First-principles data

r2SCAN+U and HSE06 gives MnSe3O9 (Cc) a static dielectric constant of 7.7.

r2SCAN meta-GGA predicts that the magnesium aluminum tin oxide MgAl2SnO6 (R3) (+1.5% equibiaxial strain in (0001)) has a static dielectric constant of 11.3.

r2SCAN and r2SCAN+rVV10 gives BaSeS (Cmcm) a static dielectric constant of 11.5.

r2SCAN+U+rVV10 and HSE06 predicts that Mo2TlO2Cl7 (Pmmn) has a static dielectric constant of 7.5.